{"compound": "YFe3", "space_group": "R-3m", "method": "BEEF-vdW", "unit cell volume (hexagonal axes, 36 atoms) [Å³]": 565.6}
{"compound": "Sr₂ZnGa₃", "space_group": "Cm", "method": "DFT (PBEsol)", "conventional cell volume [Å³]": 271.7, "number of atoms in the cell": 12}
{"compound": "Co₃PtTe₄", "space_group": "P2/m", "method": "MACE-MPA-0 (machine-learned potential)", "unit cell volume [Å³]": 152.7, "number of atoms in the cell": 8}
{"compound": "Ga₇B₃", "space_group": "C2/m", "method": "r2SCAN meta-GGA", "volume of the unit cell [Å³]": 2677, "number of formula units Z": 16, "volume per atom [Å³]": 16.73}
{"compound": "Ba₂Ag₃In", "space_group": "Cm", "method": "r2SCAN meta-GGA", "unit cell volume [Å³]": 351.0, "number of atoms in the cell": 12, "volume per atom [Å³]": 29.25}
{"compound": "MoTiC₂", "space_group": "R-3m", "method": "DFT (PBE)", "unit cell volume (hexagonal axes, 12 atoms) [Å³]": 122.7}
{"compound": "Zr3Ag", "space_group": "Pm-3n", "method": "DFT (PBEsol)", "cell volume V [Å³]": 164.5, "number of atoms in the cell": 8}
{"compound": "BaCu₂S₂", "space_group": "P-3m1", "method": "r2SCAN meta-GGA", "unit cell volume (5 atoms) [Å³]": 100.3}
{"compound": "Ti₂NbVSi₄", "space_group": "Pmmm", "method": "DFT (PBE)", "cell volume (Z = 1) [Å³]": 116.4}
{"compound": "C3Si7", "space_group": "Cm", "method": "MEAM (force field)", "volume of the conventional unit cell (20 atoms) [Å³]": 283.2}
{"compound": "Ag₂AuGaF₆", "space_group": "C2/m", "method": "PET-MAD-S 1.6 (machine-learned potential)", "unit cell volume (Z = 2) [Å³]": 279.3}
{"compound": "Hf₃Rh₄Si₄", "space_group": "Immm", "method": "r2SCAN meta-GGA", "volume of the unit cell (Z = 2) [Å³]": 337.9}